We ran r2SCAN+rVV10 on orthorhombic AlBS3 in #36 and found that its mean vibrational wavenumber of the Al sublattice is 312 cm^-1, its mean vibrational wavenumber of the B sublattice is 556 cm^-1 and its mean vibrational wavenumber of the S sublattice is 294 cm^-1.